Simulation summary

Formula, Symmetry, Case, Theory, Remark, Result
indium monophosphide, P-6m2, -, TPSS, -, density of states within about 0.2 eV of the Fermi level 0.493 states/eV per atom; mean Fermi velocity 8.350 10⁵ m/s; energy relative to the zinc blende structure 351.0 meV/atom
C15 TaV2, Fd-3m, -, HSE06 hybrid DFT, -, density of states within about 0.2 eV of the Fermi level 1.208 states/eV per atom
Ba2SrCa, F-43m, -, AM05+SOC, -, density of states within about 0.2 eV of the Fermi level 1.556 states/eV per atom
SnSi8C, R3m, -, SCAN, doubtful, density of states within about 0.2 eV of the Fermi level 0.091 states/eV per atom
CoSnO2, P63/mmc, -, MVS, -, density of states within about 0.2 eV of the Fermi level 0.261 states/eV per atom
TiNb2S2Se4, P3m1, -, vdW-DF3-opt1, -, density of states within about 0.2 eV of the Fermi level 0.827 states/eV per atom
Ca6IrAg5 (010), Cmmm, thickness t = 7.6 Å, HSEsol, doubtful, density of states within about 0.2 eV of the Fermi level 0.404 states/eV per atom
MgY2, P4/mmm, -, GGA-PBEsol, -, "density of states within about 0.2 eV of the Fermi level 1.331 states/eV per atom; Drude plasma energy (mean over directions) 2.705 eV; Drude plasma energy (in the basal plane) 2.836 eV; Drude plasma energy (along c) 2.422 eV; resistivity times mean free path, ρλ (mean over directions) 16.45 10⁻¹⁶ Ω m²; resistivity times mean free path, ρλ (in the basal plane) 15.37 10⁻¹⁶ Ω m²"
Cs2BiF6, P-3m1, "(10-10) surface, 5.6 Å film", HSE06 hybrid DFT, "doubtful: the average over energy may be far from the value at the Fermi level itself, and can even change the other way", density of states within about 0.2 eV of the Fermi level 0.524 states/eV per atom
V4AuAsN2 (11-20), P-6m2, thickness t = 4.5 Å, WC, -, density of states within about 0.2 eV of the Fermi level 0.899 states/eV per atom
LaIn3, Pm-3m, fixed CaIn3 cell, r2SCAN meta-GGA, doubtful, density of states within about 0.2 eV of the Fermi level 0.584 states/eV per atom; mean Fermi velocity 4.632 10⁵ m/s
Y2Sc2CSb2 (100), I4/mmm, thickness t = 11.1 Å, MS1, -, density of states within about 0.2 eV of the Fermi level 0.826 states/eV per atom
MgSc4Zr, P4/mmm, -, GGA-PBEsol, -, density of states within about 0.2 eV of the Fermi level 1.476 states/eV per atom; shear modulus (Hill average) 30.75 GPa; Young's modulus (Hill average) 78.61 GPa; elastic constant C11 108.6 GPa; elastic constant C12 18.33 GPa; elastic constant C13 50.02 GPa
HgBe3S2Te2, R3m, -, r2SCAN meta-GGA, -, density of states within about 0.2 eV of the Fermi level 0.186 states/eV per atom
MoPd4, I4/m, -, r2SCAN meta-GGA, -, density of states within about 0.2 eV of the Fermi level 0.791 states/eV per atom
TiNbGeC, P-6m2, -, r2SCAN meta-GGA, -, density of states within about 0.2 eV of the Fermi level 0.581 states/eV per atom
MgAuZn2, I4/mmm, -, HSE12, -, density of states within about 0.2 eV of the Fermi level 0.161 states/eV per atom; mean Fermi velocity 13.30 10⁵ m/s
Ir3Pt4, Imm2, fixed Ir3Co4 cell, GGA-PBEsol, -, density of states within about 0.2 eV of the Fermi level 1.008 states/eV per atom
Hf5N4, I4/m, biaxially strained by -3.6% in the (110) plane, LDA (VWN), "doubtful: the k-mesh, or the interpolation on it, may be too coarse", density of states within about 0.2 eV of the Fermi level 0.423 states/eV per atom
RhPt4Al5, P4/m, -, GGA-PBEsol, doubtful, density of states within about 0.2 eV of the Fermi level 0.328 states/eV per atom
IrPtAl2, Pmmm, -, optB88-vdW, -, density of states within about 0.2 eV of the Fermi level 0.253 states/eV per atom; mean Fermi velocity 8.873 10⁵ m/s
Ni2AgIn4, R-3m, -, GGA-PBEsol, -, density of states within about 0.2 eV of the Fermi level 0.474 states/eV per atom; shear modulus (Hill average) 27.99 GPa; Young's modulus (Hill average) 75.76 GPa; elastic constant C11 113.7 GPa; elastic constant C12 71.92 GPa; elastic constant C13 69.66 GPa
Nb3MoRu2, P4/mmm, "under biaxial strain of +2% in the (001) plane, other dimensions fixed", HSE06 hybrid DFT, -, density of states within about 0.2 eV of the Fermi level 0.474 states/eV per atom
YZnSn2, -, "(100) slab, t ≈ 9 Å, outermost Sn atoms replaced with Si", HSE06 hybrid DFT, -, density of states within about 0.2 eV of the Fermi level 0.315 states/eV per atom
SrRuZn, P-6m2, -, vdW-DF, -, density of states within about 0.2 eV of the Fermi level 0.889 states/eV per atom; mean Fermi velocity 3.161 10⁵ m/s
Hf2SnO, Fdd2, pressure: 2 GPa, MS-PBEl, -, density of states within about 0.2 eV of the Fermi level 0.270 states/eV per atom
HfZr2Ru3, P4/mmm, -1.5% [001] uniaxial strain, r²SCAN+rVV10, -, density of states within about 0.2 eV of the Fermi level 0.242 states/eV per atom
CdSnAsSb, R3m, +4.5% uniaxial strain along [0001], OFR2, -, "density of states within about 0.2 eV of the Fermi level 0.081 states/eV per atom; energy relative to the unstrained cell 11.05 meV/atom; uniaxial stress, positive in tension 2.756 GPa"
Sn3InO, Pm-3m, -, GGA-PBEsol, -, density of states within about 0.2 eV of the Fermi level 0.394 states/eV per atom
Ba2CaLaSb2, P-4m2, -, r2SCAN meta-GGA, "doubtful: the average over energy may be far from the value at the Fermi level itself, and can even change the other way", density of states within about 0.2 eV of the Fermi level 1.405 states/eV per atom
YPt6Sb, P4/mmm, -, GGA-PBEsol, -, density of states within about 0.2 eV of the Fermi level 0.417 states/eV per atom; shear modulus (Hill average) 53.50 GPa; Young's modulus (Hill average) 147.8 GPa; elastic constant C11 313.1 GPa; elastic constant C12 134.4 GPa; elastic constant C13 175.8 GPa
WMoSiGe3 (010), Cm, thickness t = 9.8 Å, WC, -, density of states within about 0.2 eV of the Fermi level 0.560 states/eV per atom